niobium indium carbide MAX phase (space group P6<sub>3</sub>/mmc, No. 194) by PW91 => cell volume V 128.1 Å³, number of formula units Z 2
cesium rubidium oxide (CsRbO<sub>2</sub>) (space group Imm2, No. 44) by PBE+D3(BJ) => conventional cell volume 195.4 Å³, number of formula units Z 2, volume per atom 24.42 Å³
Ti<sub>4</sub>RhCu<sub>3</sub> intermetallic (space group P4mm, No. 99) by PBEsol => conventional cell volume 112.4 Å³, number of atoms in the cell 8
aluminium orthophosphate (space group I-4, No. 82) by LDA => unit-cell volume 173.0 Å³, number of formula units Z 2
rhodium aluminum bromide (RhAlBr<sub>6</sub>) (space group C2, No. 5) by HSE06+D3 => volume of the conventional unit cell (Z = 2) 438.2 Å³, volume per atom 27.39 Å³
K4Pd3AuPb4 (space group C222) by SevenNet-0 (machine-learned potential) => unit cell volume (Z = 2) 653.4 Å³
scandium vanadium oxide (Sc<sub>4</sub>V<sub>2</sub>O<sub>9</sub>) (space group P-3c1, No. 165) by r2SCAN+U => conventional cell volume 335.7 Å³, number of atoms in the cell 30
indium thorium molybdenum nitride (InThMo<sub>2</sub>N<sub>5</sub>) (space group R3, No. 146) by r²SCAN => volume of the conventional unit cell (hexagonal axes) 2150 Å³, number of formula units Z 18
As<sub>5</sub>P<sub>3</sub> (space group P3m1, No. 156) by HSE06+D3(BJ) => unit cell volume 165.8 Å³, number of formula units Z 1
vanadium(III) oxide bromide (space group Pmmn, No. 59) by r2SCAN+rVV10 => volume of the conventional unit cell 107.3 Å³, number of formula units Z 2
orthorhombic perovskite silver metaniobate (space group Pbcm, No. 57) by r²SCAN => conventional cell volume (40 atoms) 489.2 Å³
calcium aluminum silicide (Ca<sub>2</sub>AlSi<sub>3</sub>) (space group Imm2, No. 44) by r²SCAN => volume of the conventional unit cell 251.9 Å³, number of formula units Z 2
AgMnCrCl6 (space group P-31c) by r2SCAN+U => unit cell volume 407.3 Å³, number of atoms in the cell 18, volume per atom 22.63 Å³
calcium bismuth oxide (Ca<sub>7</sub>Bi<sub>3</sub>O<sub>2</sub>) (space group I4/mmm, No. 139) by MACE-MPA-0 (machine-learned potential) => conventional cell volume (Z = 2) 628.6 Å³
calcium yttrium tantalum oxide (Ca<sub>2</sub>YTaO<sub>6</sub>) (space group P2<sub>1</sub>/c, No. 14) by r²SCAN => volume of the conventional unit cell 261.4 Å³, number of formula units Z 2, volume per atom 13.07 Å³
hafnium zirconium sulfide (HfZr<sub>3</sub>S<sub>8</sub>) (space group P-4m2, No. 115) by vdW-DF => unit cell volume 261.5 Å³, number of atoms in the cell 12